First-principles data

Within MACE-MPA-0 (machine-learned potential), Lu₂YLaO₆ [#155] is found to have a conventional cell volume (hexagonal axes, Z = 3) of 432.9 Å³. AlNi₆Ta [#123] was studied in DFT-PBEsol, where its conventional cell volume (8 atoms) equals 91.07 Å³. Within DFT-r2SCAN, HfScIn [P4/nmm] is found to have a conventional cell volume (6 atoms) of 141.6 Å³ and a volume per atom of 23.60 Å³. Within DFT-PBE, Hg₃CdMg₂O₆ [#156] is found to have a conventional cell volume (12 atoms) of 155.4 Å³. Cu₃La₂O₆ [#65] was studied in r2SCAN+U+rVV10, where its conventional cell volume equals 279.2 Å³, its number of atoms in the cell equals 22 and its volume per atom equals 12.69 Å³. Ga₂Ir₂Ac [#129] was studied in DFT-r2SCAN, where its conventional cell volume equals 196.8 Å³ and its number of atoms in the cell equals 10. Within SevenNet-0 (machine-learned potential), L12 Pt₃Y is found to have a conventional cell volume (4 atoms) of 70.42 Å³. Within DFT-PBE, Al₃As₂Sb [#156] (remark: doubtful) is found to have a conventional cell volume of 154.2 Å³ and a number of formula units Z of 1.